Calculated properties

SOGGA11 run on CaMgTi4O8 (space group Amm2) finished: cell volume V = 292.8 Å³, number of formula units Z = 2